* BaMn2N3 (space group Cmcm): r²SCAN log moment slope with log volume 1.28, hydrostatic bulk modulus 57.4 GPa
* Mg4Zn2STe5 (space group P3m1): HSE03+SOC volume 24.1 Å³ per atom
* Cd3Te2Se (space group Cc, no. 9), electrons: r2SCAN + SOC highest power factor over relaxation time (300 K) 1.2 ×10¹⁰ W/(m K² s), highest power factor over relaxation time (600 K) 3.2 ×10¹⁰ W/(m K² s), highest power factor over relaxation time (900 K) 5.7 ×10¹⁰ W/(m K² s)
* Ti2AlCu (space group P4/mmm, no. 123): HSE12 (remark: doubtful: the cell is unstable against strain in DFT) elastic constant C11 136.6 GPa, elastic constant C12 103.1 GPa, elastic constant C13 120.2 GPa, elastic constant C33 155.9 GPa, elastic constant C44 78.61 GPa